Formula, Symmetry, Functional, Distance to the convex hull [meV/atom], E_coh per atom [eV per atom], Calculated density [g/cm^3]
K₅CuO₂(CO₃), "Aem2, #39", r²SCAN, 18, 4.03, 2.40